DFT results

* Ba1 In9 Ir2 (P6/mmm): r²SCAN plasma energy ħω_p along a 2.5 eV, c-axis plasma frequency 3.3 eV
* Al1 Ga3 (Pm-3m): GGA-PBEsol volume per atom 17 Å³ per atom
* Bi2 Ge2 S5 (Cm): MGGAC hole effective mass (harmonic mean over directions) 0.471 m_e
* NpBC (Cmcm): r²SCAN magnetic moment 0.0 μ_B/atom
* Ag5 F12 Y2 (C2/m): r²SCAN (remark: has imaginary modes; without LO-TO splitting) top zone-centre optical mode 467 cm^-1
* film of tetragonal ZnGeAs2(110) on cubic CdS(110): r2SCAN+rVV10 ideal work of separation 1.29 J m-2, shortest distance across the interface 2.34 Å, interfacial dipole -0.01 eV
* Cs2TlAgCl6 (Fm-3m): r2SCAN+rVV10 formation energy -1.6 eV/atom
* Fe2 Ti1 Zn1 (P4/mmm): r²SCAN plasma energy ħω_p 4.56 eV, RMS Fermi velocity 4.31 ×10⁵ m/s, electrical resistivity times electron MFP 11.2 ×10⁻¹⁶ Ω m², minimum plasma frequency 4.05 eV, largest principal value of ω_p 5.44 eV, resistivity scaling figure of merit ρλ for the best axis 8.38 ×10⁻¹⁶ Ω m²
* YPd3Au2 (Cmmm): r²SCAN D(E_F) 0.29 per eV per atom
* antiperovskite Ba3SnO (Pm-3m), electron transport: HSE06 + spin-orbit coupling max. power factor/τ (T = 300 K) 7.1 ×10¹⁰ W/(m K² s), max. power factor/τ (T = 600 K) 19 ×10¹⁰ W/(m K² s), max. power factor/τ (T = 900 K) 37 ×10¹⁰ W/(m K² s)
* Ba3Bi5 (Fdd2): r2SCAN+rVV10 equilibrium crystal shape (ECS) elongation 1.05, Wulff shape flatness 1.11, percentage of total facet area from the dominant form in the equilibrium morphology 28 %, mean specific surface energy of the Wulff polyhedron 0.52 J m-2, nanoparticle formation energy (size 5 nm) -0.742 eV/atom, sphericity of the Wulff shape 0.95
* Ga1 S3 Se4 Y8 (R-3m): r²SCAN Y 4d partial density of states at the Fermi level per eV per Y atom 0.41, Ga 4s partial density of states at the Fermi level per eV per Ga atom 0.002, Ga 4p partial density of states at the Fermi level per eV per Ga atom 0.14, Se 4p partial density of states at the Fermi level per eV per Se atom 0.058, S 3p partial density of states at the Fermi level per eV per S atom 0.037